Computed values

## tetragonal Ba2Ca2BiPO (I4mm), conduction-band electrons
r²SCAN+SOC results
remark: The undoped crystal's own electrons and holes change the coefficient by 10 μV/K or more up to 10¹⁸ per cm³ at 300 K, up to 10¹⁹ at 600 K and up to 10¹⁹ at 900 K, and the second set's often at heavier doping and lower temperature too. Those values hang on the gap, and on giving electrons and holes the same relaxation time. r2SCAN usually makes a gap too narrow. HSE06 gives these bands a gap of 0.37 eV
thermoelectric power at 900 K and a carrier density of 1e+18 cm⁻³: -18 μV K⁻¹
thermoelectric power at 900 K and a carrier density of 1e+19 cm⁻³: -106 μV K⁻¹
thermoelectric power at 900 K and a carrier density of 1e+20 cm⁻³: -133 μV K⁻¹

## monoclinic Au2TeS (Cm), conduction-band electrons
r²SCAN+SOC results
remark: The undoped crystal's own electrons and holes change the coefficient by 10 μV/K or more up to 10²⁰ per cm³ at 300 K, up to 10²⁰ at 600 K and up to 10²⁰ at 900 K, and the second set's often at heavier doping and lower temperature too. Those values hang on the overlap, and on giving electrons and holes the same relaxation time. r2SCAN can close a real gap. HSE06 gives these bands no gap
thermoelectric power at 900 K and a carrier density of 1e+18 cm⁻³: -18 μV K⁻¹
thermoelectric power at 900 K and a carrier density of 1e+19 cm⁻³: -20 μV K⁻¹
thermoelectric power at 900 K and a carrier density of 1e+20 cm⁻³: -33 μV K⁻¹
thermoelectric power at 900 K and a carrier density of 1e+21 cm⁻³: -62 μV K⁻¹

## SrY2S4 (Cmcm), electrons
r²SCAN+SOC results
thermoelectric power at 900 K and a carrier density of 1e+18 cm⁻³: -587 μV K⁻¹
thermoelectric power at 900 K and a carrier density of 1e+19 cm⁻³: -389 μV K⁻¹
thermoelectric power at 900 K and a carrier density of 1e+20 cm⁻³: -201 μV K⁻¹
thermoelectric power at 900 K and a carrier density of 1e+21 cm⁻³: -58 μV K⁻¹

## triclinic calcium disulfate (P-1), conduction-band electrons
HSE06+SOC results
thermoelectric power at 900 K and a carrier density of 1e+18 cm⁻³: -578 μV K⁻¹
thermoelectric power at 900 K and a carrier density of 1e+19 cm⁻³: -381 μV K⁻¹
thermoelectric power at 900 K and a carrier density of 1e+20 cm⁻³: -193 μV K⁻¹
thermoelectric power at 900 K and a carrier density of 1e+21 cm⁻³: -47 μV K⁻¹

## orthorhombic InSbS3 (Pnma), holes in the valence band
r²SCAN+SOC results
thermoelectric power at 900 K and a carrier density of 1e+18 cm⁻³: 798 μV K⁻¹
thermoelectric power at 900 K and a carrier density of 1e+19 cm⁻³: 600 μV K⁻¹
thermoelectric power at 900 K and a carrier density of 1e+20 cm⁻³: 402 μV K⁻¹
thermoelectric power at 900 K and a carrier density of 1e+21 cm⁻³: 206 μV K⁻¹

## Ag3Sc(AsO4)2 (C2/m), electrons
r²SCAN+SOC results
thermoelectric power at 900 K and a carrier density of 1e+18 cm⁻³: -518 μV K⁻¹
thermoelectric power at 900 K and a carrier density of 1e+19 cm⁻³: -322 μV K⁻¹
thermoelectric power at 900 K and a carrier density of 1e+20 cm⁻³: -144 μV K⁻¹

## orthorhombic Ca3MgO4 (Pmmm), holes in the valence band
HSE06+SOC results
thermoelectric power at 900 K and a carrier density of 1e+18 cm⁻³: 801 μV K⁻¹
thermoelectric power at 900 K and a carrier density of 1e+19 cm⁻³: 603 μV K⁻¹
thermoelectric power at 900 K and a carrier density of 1e+20 cm⁻³: 405 μV K⁻¹
thermoelectric power at 900 K and a carrier density of 1e+21 cm⁻³: 216 μV K⁻¹

## tetragonal Hf2FePdSb2 (I-42d), holes in the valence band
r²SCAN+SOC results
remark: The undoped crystal's own electrons and holes change the coefficient by 10 μV/K or more up to 10¹⁹ per cm³ at 900 K, and the second set's often at heavier doping and lower temperature too. Those values hang on the gap, and on giving electrons and holes the same relaxation time. HSE06 gives these bands a gap of 1.20 eV
thermoelectric power at 900 K and a carrier density of 1e+18 cm⁻³: 44 μV K⁻¹
thermoelectric power at 900 K and a carrier density of 1e+19 cm⁻³: 574 μV K⁻¹
thermoelectric power at 900 K and a carrier density of 1e+20 cm⁻³: 442 μV K⁻¹
thermoelectric power at 900 K and a carrier density of 1e+21 cm⁻³: 247 μV K⁻¹

## high-temperature monoclinic bismuth orthophosphate, conduction-band electrons
HSE06+SOC results
thermoelectric power at 900 K and a carrier density of 1e+18 cm⁻³: -793 μV K⁻¹
thermoelectric power at 900 K and a carrier density of 1e+19 cm⁻³: -594 μV K⁻¹
thermoelectric power at 900 K and a carrier density of 1e+20 cm⁻³: -396 μV K⁻¹
thermoelectric power at 900 K and a carrier density of 1e+21 cm⁻³: -200 μV K⁻¹

## tetragonal Zr2NiRuSb2 (I-42d), conduction-band electrons
HSE06+SOC results
thermoelectric power at 900 K and a carrier density of 1e+18 cm⁻³: -353 μV K⁻¹
thermoelectric power at 900 K and a carrier density of 1e+19 cm⁻³: -443 μV K⁻¹
thermoelectric power at 900 K and a carrier density of 1e+20 cm⁻³: -257 μV K⁻¹
thermoelectric power at 900 K and a carrier density of 1e+21 cm⁻³: -96 μV K⁻¹

## triclinic InGa7O12 (P-1), holes in the valence band
r²SCAN+SOC results
thermoelectric power at 900 K and a carrier density of 1e+18 cm⁻³: 834 μV K⁻¹
thermoelectric power at 900 K and a carrier density of 1e+19 cm⁻³: 635 μV K⁻¹
thermoelectric power at 900 K and a carrier density of 1e+20 cm⁻³: 437 μV K⁻¹
thermoelectric power at 900 K and a carrier density of 1e+21 cm⁻³: 237 μV K⁻¹

## rhombohedral LaZr3F15 (R3m), holes in the valence band
HSE06+SOC results
remark: The holes are so heavy that they may hop rather than move in bands, which the calculation assumes
thermoelectric power at 900 K and a carrier density of 1e+18 cm⁻³: 848 μV K⁻¹
thermoelectric power at 900 K and a carrier density of 1e+19 cm⁻³: 650 μV K⁻¹
thermoelectric power at 900 K and a carrier density of 1e+20 cm⁻³: 452 μV K⁻¹
thermoelectric power at 900 K and a carrier density of 1e+21 cm⁻³: 254 μV K⁻¹

## rhombohedral CdAl4As4Se (R3m), holes in the valence band
HSE06+SOC results
thermoelectric power at 900 K and a carrier density of 1e+18 cm⁻³: 658 μV K⁻¹
thermoelectric power at 900 K and a carrier density of 1e+19 cm⁻³: 461 μV K⁻¹
thermoelectric power at 900 K and a carrier density of 1e+20 cm⁻³: 274 μV K⁻¹
thermoelectric power at 900 K and a carrier density of 1e+21 cm⁻³: 129 μV K⁻¹

## orthorhombic aluminum orthoniobate (Pbcn), conduction-band electrons
r²SCAN+SOC results
thermoelectric power at 900 K and a carrier density of 1e+18 cm⁻³: -767 μV K⁻¹
thermoelectric power at 900 K and a carrier density of 1e+19 cm⁻³: -568 μV K⁻¹
thermoelectric power at 900 K and a carrier density of 1e+20 cm⁻³: -371 μV K⁻¹
thermoelectric power at 900 K and a carrier density of 1e+21 cm⁻³: -184 μV K⁻¹

## orthorhombic Cd3ZnO4 (Cmmm), conduction-band electrons
HSE06+SOC results
thermoelectric power at 900 K and a carrier density of 1e+18 cm⁻³: -402 μV K⁻¹
thermoelectric power at 900 K and a carrier density of 1e+19 cm⁻³: -228 μV K⁻¹
thermoelectric power at 900 K and a carrier density of 1e+20 cm⁻³: -80 μV K⁻¹

## tetragonal Ag2AuAsS4 (I-4), conduction-band electrons
r²SCAN+SOC results
remark: The undoped crystal's own electrons and holes change the coefficient by 10 μV/K or more up to 10¹⁸ per cm³ at 600 K and up to 10¹⁹ at 900 K, and the second set's often at heavier doping and lower temperature too. Those values hang on the gap, and on giving electrons and holes the same relaxation time. r2SCAN usually makes a gap too narrow. HSE06 gives these bands a gap of 0.83 eV
thermoelectric power at 900 K and a carrier density of 1e+18 cm⁻³: -89 μV K⁻¹
thermoelectric power at 900 K and a carrier density of 1e+19 cm⁻³: -110 μV K⁻¹
thermoelectric power at 900 K and a carrier density of 1e+20 cm⁻³: -95 μV K⁻¹